compound & space group & case & theory & result \\
\hline
ZrTiB4 & P6/mmm & - & r²SCAN & mean Bader charge (Zr) 1.58 e; mean Bader charge (Ti) 1.56 e; mean Bader charge (B) -0.79 e \\
HfSe2 & R-3m & at 300 K & r2SCAN+rVV10 & cubic forces at classical thermal displacements percent of harmonic 18; four phonon percent of heat carrying phonons scattering 7; tunnelling percent of conductivity 1 \\